Computed values

[r²SCAN+rVV10] CsLuS4Sn (space group P21/m): conventional cell volume (14 atoms) = 417.8 Å³, volume per atom = 29.84 Å³
[PET-OMAD-S (machine-learned potential)] C3GePb3Sn (space group R3m): conventional cell volume (hexagonal axes) = 489.2 Å³, number of formula units Z = 3, volume per atom = 20.38 Å³
[GGA-PBEsol] AsCdPt5 (space group P4/mmm): conventional cell volume = 112.6 Å³, number of formula units Z = 1
[PBE+D3(BJ)] rock-salt KCl (space group Fm-3m): conventional cell volume (8 atoms) = 247.6 Å³
[r²SCAN+rVV10] BaSSe2Zr (space group Pnma): conventional cell volume (20 atoms) = 526.0 Å³, volume per atom = 26.30 Å³
[SCAN] AsMgZr3 (space group Pm-3m): conventional cell volume (5 atoms) = 126.0 Å³
[CHGNet 0.3.0+D3(BJ) (machine-learned potential)] AlClS (space group P3m1): conventional cell volume = 67.50 Å³, number of formula units Z = 1
[r²SCAN] Dy2Ga3Os (space group P63/mmc): conventional cell volume = 220.1 Å³, number of atoms in the cell = 12
[GAM] AgCdTi4 (space group Pmmn): conventional cell volume = 219.3 Å³, number of formula units Z = 2
[r²SCAN] MgNa2S4Si (space group C2): conventional cell volume = 362.6 Å³, number of atoms in the cell = 16, volume per atom = 22.66 Å³
[r²SCAN] TaW (space group Pmm2): conventional cell volume = 137.4 Å³, number of atoms in the cell = 8
[r²SCAN] HfS3Sn (space group Pnma): conventional cell volume = 494.2 Å³, number of formula units Z = 4, volume per atom = 24.71 Å³
[MS0] Ba2ZrSnO6 (space group P4/mmm): conventional cell volume (10 atoms) = 145.4 Å³, volume per atom = 14.54 Å³
[r²SCAN] TaTi (space group P4/mmm): conventional cell volume = 34.88 Å³, number of atoms in the cell = 2, volume per atom = 17.44 Å³
[HSEsol] monoclinic Cu2GeS3 (space group Cc): conventional cell volume = 431.0 Å³, number of atoms in the cell = 24
[PET-OMAD-S (machine-learned potential)] Al2As3B (space group I-4m2): conventional cell volume = 235.4 Å³, number of atoms in the cell = 12, volume per atom = 19.62 Å³